DFT results

Y3Zn in P4/mmm by r2SCAN => shear modulus 27.0 GPa, Young's modulus 67.6 GPa, Poisson ratio 0.25, density 4.88 g/cm³, hydrostatic bulk modulus 44.9 GPa, universal anisotropy index 0.16
LiBr(100) [Fm-3m]/Cu3VSe4(100) [P-43m] by r2SCAN+rVV10 => shortest distance across 2.49 Å
Ti3La4O12 in R-3 by r2SCAN => electron Frohlich coupling 4.52, electron polaron binding 337 meV, mean longitudinal polar phonon 71 meV
GaCu2BiSe4 in I-42m by r2SCAN => powder d 38.0 pm/V, largest d with pump and harmonic polarised alike 51.9 pm/V, Miller ratio 0.042 pm/V
Ni9Ti2Hf in P4/mmm by r2SCAN => quadrupole coupling size (Ti) 0.438 MHz, highest NQR line (Ti) 0.094 MHz
AlAu2Mg in P4/mmm by r2SCAN => states at the Fermi level per eV per atom of its element (Au 5d) 0.056, states at the Fermi level per eV per atom of its element (Al 3p) 0.24
film of Cr3Si on InGaAs2(001) by r2SCAN with HSE06 band edges (remark: this method failed a lab check: a barrier's change between two contacts on one III–V crystal; this method failed a lab check: a barrier's change between two nitrides or other such compounds on Si or Ge) => electron barrier -0.0401 eV, hole barrier 0.559 eV
Y3Si2S8At in C2/c by r2SCAN => electrons per atom (filled shells, Y 4d) 1.7, electrons per atom (filled shells, Si 3p) 2.2, electrons per atom (filled shells, S 3p) 4.7, band centre from the valence band top (filled shells, S 3p) -2.60 eV, electrons per atom (filled shells, At 6p) 5.2, band centre from the valence band top (filled shells, At 6p) -1.00 eV
Zn2CuF8 in C2/m by r2SCAN => vibrational free energy (50 K) 50 meV/atom, vibrational free energy (100 K) 48 meV/atom, vibrational free energy (200 K) 37 meV/atom, vibrational free energy (298 K) 16 meV/atom, vibrational free energy (600 K) -86 meV/atom, vibrational free energy (1000 K) -279 meV/atom
Rh4Mn in I4/m by PBEsol => resistivity at 300 K 24 μΩ cm
Au2SnTe3 in Imm2 by r2SCAN+rVV10 => bulk modulus 55 GPa
ZrAu in P4/nmm by r2SCAN => energy of formation -0.6 eV per atom
LiCu2BP2O10H2 in P212121 by r2SCAN+U => nearest neighbours (H–O) 0.98 Å, nearest neighbours (B–O) 1.46 Å, nearest neighbours (P–O) 1.53 Å, nearest neighbours (Cu–O) 1.91 Å, nearest neighbours (Li–O) 1.91 Å
InAg5F8 in C2/m, p-type carriers by HSE06 with spin–orbit coupling (remark: The holes are so heavy that they may hop rather than move in bands, which the calculation assumes) => Seebeck coefficient at 600 K (doping 1e+18 per cm³) 813 μV/K, Seebeck coefficient at 600 K (doping 1e+19 per cm³) 615 μV/K, Seebeck coefficient at 600 K (doping 1e+20 per cm³) 417 μV/K, Seebeck coefficient at 600 K (doping 1e+21 per cm³) 222 μV/K
CdCs2Br3Cl in Immm by r2SCAN+rVV10 => energy above hull 6 meV/atom, cohesive energy 2.98 eV/atom, density 4.26 g/cm³
MnPtZnGa in I-4m2 by r2SCAN => states at the Fermi level per eV per atom of its element (Mn 3d) 0.42, states at the Fermi level per eV per atom of its element (Pt 5d) 0.19, states at the Fermi level per eV per atom of its element (Zn 3d) 0.008, states at the Fermi level per eV per atom of its element (Ga 4s) 0.055, states at the Fermi level per eV per atom of its element (Ga 4p) 0.28
CdS0.5Se0.5 in P63mc, random substitutional alloy by r2SCAN+rVV10 => energy of formation -0.8 eV per atom
Zn13Sb8As2 in C2 by r2SCAN => energy of formation -0.1 eV per atom
Zn9Au2Ba in I41/amd by r2SCAN => interband ε2 (3 eV) 14, interband ε2 (5 eV) 4.1
NaRb2P in P63/mmc, V_Na× defect, 32-atom cell by r2SCAN+D4 => net spin moment of the cell 1 μB, largest spin moment on one atom 0.257 μB
MoHf3N6 in P21/m by r2SCAN => net moment 0.0 μB per atom
α-arsenic(III) telluride in C2/m by an independent-particle absorption spectrum (r2SCAN+rVV10, shifted to G0W0's gap) => long-wave birefringence by independent particles 1.426, spread of the onset of absorption between polarisations 0.20 eV, long-wave refractive index by independent particles 5.44, electronic permittivity by independent particles 29.63, limiting solar efficiency of a film 100 nm thick 20.7 %, theoretical height of the onset of absorption above the band gap 0.10 eV [experimental value: As2Te3 (phase not stated): refractive index = 3.8 (film, wavelength 1-8 um)]
NiPt2S4 in Fd-3m by r2SCAN => energy above hull 43 meV/atom, cohesive energy 4.43 eV/atom, density 8.14 g/cm³, formation energy with spin-orbit coupling -0.454 eV/atom
TiNi2Te3 in P21/m by HSE06 => theoretical band gap 0.0 eV